{"formula": "Y2Be2[B2O6(OH)](OH)3", "sg": "P21", "xc": "r2SCAN+rVV10", "magnetic moment [μB/formula unit]": 0.00}
{"formula": "SrScCoRuAg", "sg": "Pm", "xc": "r²SCAN", "remark": "the magnetic order is undecided", "magnetic moment [μB/formula unit]": 1.92}
{"formula": "distorted 1T-niobium(IV) telluride", "xc": "r2SCAN+rVV10", "magnetic moment [μB/formula unit]": 0.00}
{"formula": "GdAuSi", "sg": "P63/mmc", "xc": "GGA-PBE", "magnetic moment [μB/formula unit]": 7.09}
{"formula": "K₂LiPuBr₆", "sg": "P2₁/c", "xc": "r2SCAN+rVV10", "magnetic moment [μB/formula unit]": 5.0}
{"formula": "Sb₅Se₈", "sg": "F-43m", "xc": "r²SCAN", "magnetic moment [μB/formula unit]": 0.00}
{"formula": "SnV2Br6", "sg": "P321", "xc": "r2SCAN+rVV10", "magnetic moment [μB/formula unit]": 0.00}
{"formula": "Ir₂Cu₂Ni", "sg": "C2/m", "xc": "AM05", "magnetic moment [μB/formula unit]": 0.08}
{"formula": "Hf₃CuO", "sg": "Cmcm", "xc": "r²SCAN", "magnetic moment [μB/formula unit]": 0.00}
{"formula": "NaTmHg₄Tl₂", "sg": "Amm2", "xc": "r²SCAN", "remark": "4f moments left out", "magnetic moment [μB/formula unit]": 0.00}
{"formula": "Cs2LiIrF6", "sg": "Fm-3m", "xc": "r²SCAN", "magnetic moment [μB/formula unit]": 0.00}
{"formula": "CuZr₂N₃", "sg": "Immm", "xc": "r²SCAN", "magnetic moment [μB/formula unit]": 0.00}
{"formula": "Ba2La2S5", "sg": "C2/m", "xc": "GGA-PBE", "magnetic moment [μB/formula unit]": 0.00}
{"formula": "Cs2LiGdI6", "sg": "P63mc", "xc": "GGA-PBE", "magnetic moment [μB/formula unit]": 7.0}
{"formula": "Ca₈CuZn₂", "sg": "C2/m", "xc": "r²SCAN", "magnetic moment [μB/formula unit]": 0.00}
{"formula": "NiPt", "sg": "P3m1", "xc": "r²SCAN", "remark": "other calculations of this phase find no net moment", "magnetic moment [μB/formula unit]": 1.17}